{"compound": "Ag2CdSiSe2Te2", "space_group": "C2", "method": "SevenNet-0+D3(BJ) (machine-learned potential)", "volume of the unit cell (16 atoms) [Å³]": 441.2}
{"compound": "O6 Pb2 Sn1 Zr1", "space_group": "Amm2", "method": "DFT (PBEsol)", "volume of the unit cell (Z = 2) [Å³]": 281.3}
{"compound": "beta-InSe", "space_group": "P63/mmc", "method": "PBE+D3(BJ)", "volume of the unit cell [Å³]": 235.1, "number of atoms in the cell": 8, "volume per atom [Å³]": 29.38}
{"compound": "B2 Ce3 N3 Ni2", "space_group": "I4/mmm", "method": "r2SCAN+rVV10", "volume of the unit cell (20 atoms) [Å³]": 256.4}